ordered SnS0.2Se1.8 (space group P3m1)
functional: LDA
average electron effective mass: 0.31 m_e

SrZr4(AsO4)6 (space group R-3)
functional: r2SCAN
As NQCC (absolute value): 15.1 MHz
highest NQR transition frequency for As: 8.17 MHz

ScIrAs (space group P-62m)
functional: r2SCAN
principal EFG component Vzz at the Sc site: -1.29 ×10²¹ V/m²
quadrupole asymmetry parameter for scandium: 0.84
Sc NQCC (absolute value): 6.85 MHz
highest NQR transition frequency for Sc: 1.36 MHz

Ba4La2RuSbO12 (space group C2/m)
functional: r2SCAN
paramagnetic Curie temperature θp: -103 K

α-CaAlF5
functional: r2SCAN
total (electronic + ionic) dielectric constant: 5.7

hexagonal La2O3 (space group P-3m1), Ti–vacancy pair moving on the La sublattice, charge state -2
functional: r2SCAN
migration barrier in the (0 0 1) plane: 2.04 eV
Em (3D, upper bound): 3.07 eV

ErMn2O5 (space group Pbam)
functional: r²SCAN+U
shortest Mn–O bond length: 1.86 angstrom
shortest Er–O bond length: 2.30 angstrom

MgZr2Rh (space group P4mm), (110) face, 9.1 Å thick
functional: PBEsol
workfunction: 3.92 eV

CeZnGeH (space group P3m1)
functional: r2SCAN
heat of formation: -0.71 eV atom⁻¹

Ho2Co12Si7 (space group P-6)
functional: r²SCAN+DMFT at 600 K with a fixed double counting
remark: with mostly assumed scattering
κel (DMFT, PM phase, T = 600 K): 6.6 W m⁻¹ K⁻¹

HgCdSeTe (space group P-4m2)
functional: PBEsol
calculated VBM–CBM gap: 0.00 eV

Sr2Rh3AgBi4 (space group P-4m2)
functional: r²SCAN+rVV10
reflectivity (450 nm): 28 %
reflectivity (550 nm): 44 %
reflectivity (633 nm): 51 %
reflectivity (650 nm): 52 %

ordered Mg0.5Zn4.5Ag (space group R-3m)
functional: r2SCAN
energy width ΔE of the hyperbolic window: 0.00 eV
mean interband ε″ (800–2500 nm): 52

scheelite-type ZrSiO4, at 4 gigapascals
functional: PBEsol
calculated minimum direct energy gap: 4.369 eV

Na2CoSn5 (space group I-42d)
functional: r2SCAN
net magnetization: 0.00 Bohr magnetons per atom

SrCu2InS4 (space group I-42m)
functional: r2SCAN
shortest Cu–S bond length: 2.38 angstrom
shortest In–S bond length: 2.48 angstrom
shortest Sr–S bond length: 3.04 angstrom

BaMn2Sb2 (space group I4/mmm)
functional: r²SCAN+rVV10
volume per atom: 27.6 Å³ per atom

K2UNp2S6 (space group C2/m)
functional: r²SCAN+rVV10 shifted to the HSE06 gap
long-wavelength limit of the optical refractive index n∞: 2.27
high-frequency relative permittivity: 5.13
index of refraction at 589 nm: 2.67
birefringence in the long-wavelength limit: 0.426
birefringence value (Δn) at λ = 589 nm: 1.001
direct optical absorption onset E_onset at 1 μm⁻¹: 2.16 eV

CrNiPt14 (space group P4/mmm)
functional: r2SCAN
heat of formation: -0.11 eV atom⁻¹

BiSnSbO6 (space group P312), Al_Sn
functional: r²SCAN with HSE06 band edges
remark: further charges may be stable
ZPL (e⁻ capture at q = 0): 3.19 eV
Franck–Condon relaxation energy on electron trapping by the 0 charge state: 1.22 eV
average phonon energy for electron capture in charge state 0: 53 meV
lower bound on the Huang–Rhys factor S for electron capture in charge state 0: 22.8
classical barrier height Eb for radiationless electron capture at defect charge 0: 0.80 eV
vertical emission energy for radiative electron capture by the 0 state: 1.97 eV

Li2VO(SO4)2 (space group I4cm)
functional: r²SCAN+U
Bader volume averaged over Li sites: 3.0 Å3
Bader volume averaged over V sites: 7.9 Å3
Bader volume averaged over S sites: 3.4 Å3
Bader volume averaged over O sites: 16.4 Å3

C12H12BiCl3N2 (space group P-1)
functional: r²SCAN+rVV10
shortest H–C bond length: 1.08 angstrom
shortest N–C bond length: 1.34 angstrom
smallest carbon–carbon separation d_min: 1.38 angstrom
shortest N–Bi bond length: 2.51 angstrom
shortest Bi–Cl bond length: 2.56 angstrom
shortest H–Cl bond length: 2.84 angstrom

Rb2CaCeS4 (space group P2/m)
functional: r²SCAN+rVV10
shortest Ce–S bond length: 2.70 angstrom
shortest Ca–S bond length: 2.85 angstrom
shortest Rb–S bond length: 3.26 angstrom

P-AuBr
functional: r²SCAN+rVV10
shortest Au–Br bond length: 2.48 angstrom

AuRhS2 (space group P2/c)
functional: r2SCAN
volume per atom: 18.5 Å³ per atom

LiTl2NpCl6 (space group P21/c)
functional: r²SCAN+U
net magnetization: 0.40 Bohr magnetons per atom

Hf2AlB6, (10-10)-oriented film, t_film ≈ 9 Å, surface ∥ parent {11-20}_hex, Nb replacing the outermost Hf
functional: HSE06
density of states within about 0.2 eV of the Fermi energy: 0.250 states/eV per atom

C12H6Cl4 (space group C2/c)
functional: r²SCAN+rVV10
average electron effective mass: 1.90 m_e

MgNiPt2 (space group P4/mmm)
functional: r2SCAN
unscreened Drude plasma energy: 3.01 eV
minimum Drude plasma frequency over polarization directions: 2.57 eV
energy of the lowest plasmon mode: 17.02 eV
negative of the ratio of the real to the imaginary part of the permittivity at 633 nm: 0.54
total solar absorptance of an opaque surface: 34 %
T_lum (film thickness 10 nm): 25 %

DyAl3 (space group R-3m), (01-12) face, terminated by 2 Al over DyAl and, on the other side, terminated by Al over Dy
functional: r2SCAN
average surface formation energy: 1.30 J/m^2
average isotropic surface stress (positive = tensile): 1.4 N/m

CaCrF6 (space group R-3)
functional: r²SCAN+U
second-order elastic constant C11: 29.2 GPa
second-order elastic constant C12: -10.1 GPa
second-order elastic constant C13: 12.4 GPa
second-order elastic constant C33: 48.3 GPa
second-order elastic constant C44: 31.6 GPa
second-order elastic constant C14: -16.0 GPa

CaB2C2 (space group I4/mcm), (100) surface, 5.3 Å film
functional: PET-OMAD-S (machine-learned potential)
surface energy σ: 2.77 J/m^2